TiAgIn (space group Cmcm)
functional: r2SCAN meta-GGA
convex hull distance ΔE_hull: 64 meV atom⁻¹
cohesive energy: 3.43 eV atom⁻¹
electronic density of states at the Fermi level N(EF): 0.35 per eV per atom
γ_band: 2.49 mJ/(mol K²)
crystal density: 8.11 g/cc

UIrSi (space group Pnma)
functional: r2SCAN meta-GGA
convex hull distance ΔE_hull: 8 meV atom⁻¹
cohesive energy: 6.60 eV atom⁻¹
electronic density of states at the Fermi level N(EF): 0.45 per eV per atom
γ_band: 3.15 mJ/(mol K²)
crystal density: 13.84 g/cc
heat of formation with spin-orbit effects included: -0.895 eV atom⁻¹

BaAg5 (space group F-43m)
functional: r2SCAN meta-GGA
convex hull distance ΔE_hull: 64 meV atom⁻¹
cohesive energy: 2.83 eV atom⁻¹
electronic density of states at the Fermi level N(EF): 0.66 per eV per atom
γ_band: 9.30 mJ/(mol K²)
crystal density: 8.54 g/cc

MgCoAl3 (space group Pnma)
functional: r2SCAN meta-GGA
convex hull distance ΔE_hull: 114 meV atom⁻¹
cohesive energy: 3.62 eV atom⁻¹
electronic density of states at the Fermi level N(EF): 0.60 per eV per atom
γ_band: 7.00 mJ/(mol K²)
crystal density: 3.39 g/cc